{"formula": "scheelite ErCrO4", "case": "(001) slab, 5.6 Å thick film", "xc": "HSE", "magnetic moment per atom [μB/atom]": 0.67}
{"formula": "Cd31PoSe24S8", "sg": "No. 8", "xc": "HSEsol", "magnetic moment per atom [μB/atom]": 0.00}
{"formula": "MnSn2O5", "sg": "Cc", "xc": "HSE", "magnetic moment per atom [μB/atom]": 0.00}
{"formula": "ZnWS4 (zinc tungsten sulfide)", "sg": "No. 82", "xc": "r2SCAN+rVV10", "magnetic moment per atom [μB/atom]": 0.00}